PET-OMat-S (machine-learned potential) predicts that Cd2GeSiN4 (I-4) has a unit cell volume of 204.8 Å³ and a number of atoms in the cell of 16.